Task: estimate the r2SCAN+rVV10 result for the (010) surface plane of HgGa2S3Br2 (Amm2, #38).
Answer: surface ionization potential (semilocal DFT) 6.99 eV and E_vac − E_CBM (semilocal DFT) 5.21 eV

Task: estimate the DFT-r2SCAN result for the (112) surface plane of Zn2SiS4 (I-4, #82) (remark: about 1.1 eV less on a face of like energy).
Answer: surface ionization potential (semilocal DFT) 7.05 eV and E_vac − E_CBM (semilocal DFT) 3.86 eV